Within RPA@r2SCAN, Cr2Al [I4/mcm] (remark: doubtful: it includes the strain energy of another functional's geometry) is found to have a formation energy per atom of 0.27 eV atom⁻¹. In the lab, Cr2Al (C11, I4/mmm) shows a formation enthalpy of -32.7 kJ/mol, or -0.113 eV/atom.

Be2Zn3Se2Te3 [R3m] was studied in DFT-r2SCAN, where its formation energy per atom equals -0.59 eV atom⁻¹.

Within r2SCAN+rVV10, Ba4HgI5 [Immm] is found to have a formation energy per atom of -1.63 eV atom⁻¹.

Within rVV10, Pt5Cd [C2/m] (remark: doubtful: it includes the strain energy of another functional's geometry) is found to have a formation energy per atom of -0.08 eV atom⁻¹.

Sc2Pt2Se7 [Fd-3m] was studied in mBEEF (remark: doubtful: it includes the strain energy of another functional's geometry), where its formation energy per atom equals -0.91 eV atom⁻¹.

Within r2SCAN+rVV10, chalcopyrite CdGeAs2 is found to have a formation energy per atom of -0.13 eV atom⁻¹. As measured, it has a formation enthalpy of -64.8 kJ/mol.

GdCu2 [Imma] was studied in DFT-r2SCAN, where its formation energy per atom equals -0.20 eV atom⁻¹.

Zr2TaSn2C2 [R-3m] was studied in DFT-r2SCAN, where its formation energy per atom equals -0.64 eV atom⁻¹.

Within DFT-HSE06, SrAs2O4 [P2_1/c] is found to have a formation energy per atom of -1.71 eV atom⁻¹.

NH4K5Zn4Sn5S17 [I-4m2] was studied in r2SCAN+rVV10, where its formation energy per atom equals -0.84 eV atom⁻¹.

CaY2Rh2GeSi2 [Cmcm] was studied in DFT-r2SCAN, where its formation energy per atom equals -1.01 eV atom⁻¹.

chalcopyrite CuInSe2 [I-42d] was studied in PBE0, where its formation energy per atom equals -0.61 eV atom⁻¹. When it is measured, the formation enthalpy is -200 kJ/mol.

ZrPtCu2 [P4/mmm] was studied in DFT-HSE06, where its formation energy per atom equals -0.33 eV atom⁻¹.

Cu3Te2 [Cmcm] was studied in DFT-r2SCAN, where its formation energy per atom equals 0.03 eV atom⁻¹.

Within DFT-r2SCAN, V4AlC2 [Cmcm] is found to have a formation energy per atom of -0.48 eV atom⁻¹.

Within optB88-vdW, TiVGe2Si2 [F222] is found to have a formation energy per atom of -0.21 eV atom⁻¹.